crystal & symmetry & theory & result \\
\hline
wurtzite mercuric telluride & - & PET-MAD-S 1.6 (machine-learned potential) & unit cell volume (Z = 2) 142.4 Å³; volume per atom 35.60 Å³ \\
orthorhombic Al2 Au4 Ga1 In1 S8 & Amm2, orthorhombic & hybrid DFT (HSE06) & conventional cell volume 694.8 Å³; number of atoms in the cell 32; volume per atom 21.71 Å³ \\
RaN$_{4}$ & Pnma, orthorhombic & DFT (r2SCAN) & cell volume V 348.2 Å³; number of atoms in the cell 20 \\
MoSi2N4 & R3m & r2SCAN+rVV10 & cell volume (hexagonal axes, 21 atoms) 215.9 Å³ \\
CaCd2 & P63/mmc & DFT (r2SCAN) & cell volume 298.7 Å³; number of atoms in the cell 12 \\
face-centered cubic gold & - & DFT (r2SCAN) & unit cell volume 70.23 Å³; number of atoms in the cell 4 \\
CSi3 & Cmcm & SCAN+rVV10 & unit-cell volume (16 atoms) 236.1 Å³ \\
tungsten(V) oxytribromide & C2/m, monoclinic & r2SCAN+rVV10 & unit cell volume (Z = 4) 495.2 Å³; volume per atom 24.76 Å³ \\
Co$_{3}$Ru$_{3}$Ge$_{2}$Si & P$\bar{6}$2m, hexagonal & DFT (r2SCAN) & unit-cell volume 116.1 Å³; number of atoms in the cell 9 \\
Sc$_{3}$HfH$_{8}$ & R$\bar{3}$m, rhombohedral & DFT (r2SCAN) & cell volume V (hexagonal axes, Z = 3) 319.7 Å³; volume per atom 8.880 Å³ \\
Ag$_{3}$GaI$_{4}$ & P2$_{1}$/m, monoclinic & r2SCAN+rVV10 & unit cell volume (Z = 2) 526.7 Å³ \\
Au2Te2S & C2/m & DFT (r2SCAN) & unit cell volume (20 atoms) 569.4 Å³ \\